rhombohedral In₂GaAlAs₄ in R3m by r2SCAN → unit-cell volume (hexagonal axes) 614.4 Å³, number of formula units Z 3